DFT results

Q: What does HSE06 hybrid DFT give for Cs3KAu2Bi2 in Pm?
A: The enthalpy of mixing ΔH_mix from the Cmcm end members Cs2AuBi and K2AuBi is 7.792 meV per atom.

Q: What does r2SCAN+rVV10 give for a monoclinic Er4CdS7(001) slab in Cm (remark: may be polar)?
A: The surface energy is 0.85 J/m^2.

Q: What does r2SCAN+rVV10 give for neutral interstitial C in tetragonal HfPt2Ag in P4/mmm (32-atom cell)?
A: The density of states N(E) averaged over approximately E_F ± 0.4 eV is 0.268 states/eV per atom.

Task: estimate the r2SCAN meta-GGA result for tetragonal TiPd9Al2 in P4/mmm.
Answer: imaginary part of the dielectric constant due to interband transitions at 0.5 eV 55, imaginary part of the dielectric constant due to interband transitions at 0.75 eV 49, imaginary part of the dielectric constant due to interband transitions at 1 eV 29, imaginary part of the dielectric constant due to interband transitions at 1.25 eV 37, imaginary part of the dielectric constant due to interband transitions at 1.5 eV 38 and imaginary part of the dielectric constant due to interband transitions at 2 eV 41

Task: estimate the DD-RSH-CAM result for O vacancy in Cd4OS3 in Pmn21 (remark: further charges may be stable).
Answer: (2+/0) defect level above the top of the valence band 1.41 eV and (2+/0) defect level below the bottom of the conduction band 0.92 eV

Q: What does r2SCAN meta-GGA give for cubic SiO2 in I-43m?
A: The average volume of silicon atoms by Bader partitioning is 2.7 Å³ and the average volume of oxygen atoms by Bader partitioning is 18.5 Å³.

Q: What does HSE06 hybrid DFT give for a substitutional Sc impurity at the Ni site in rhombohedral LaNiO3 (1 in 8) (remark: doubtful: the cell isn't fully relaxed)?
A: The density of states N(E) averaged over approximately E_F ± 0.4 eV is 0.085 states/eV per atom, the degree of spin polarisation around E_F is 100 %, the net spin magnetic moment per cell is 7 Bohr magnetons and the largest local magnetic moment (spin contribution) is 1.544 Bohr magnetons.

Task: estimate the r2SCAN+rVV10 result for triclinic C18H20CuN6O14 in P-1.
Answer: electron effective mass m_e* at 5° from c 3.2 m_e, m_e* (17° from [110]) 8.4 m_e and electron mass in a direction 19° away from the perpendicular to the b–c plane 24 m_e

Task: estimate the r2SCAN meta-GGA result for cubic NbMnRuIr in F-43m.
Answer: ΔH_f -0.48 eV/atom

Task: estimate the DFT (PBEsol) result for rhombohedral ZnSc2O in R3m (on the lattice of MgSc2O) (remark: without LO-TO splitting).
Answer: highest phonon wavenumber at q = 0 (without LO–TO splitting) 385 cm⁻¹

Q: What does r2SCAN+DMFT at 600 K, paramagnetic give for hexagonal Cu5FeRh6O13 in P-6m2 (double counting: following, kelvin: 600)?
A: The band gap of the paramagnetic state from DMFT is 1.5 eV, the maximum single-axis long-lived local moment of the paramagnetic phase from DMFT is 4.58 Bohr magnetons and the largest equal-time local moment ⟨m_z²⟩^(1/2) from dynamical mean-field theory (DMFT) is 4.62 Bohr magnetons.

Q: What does r2SCAN+rVV10 give for monoclinic K2NaInCl6 in P21/c?
A: The hull distance is 0.0 meV per atom, the cohesion energy is 3.33 eV/atom and the mass density is 2.71 g cm⁻³.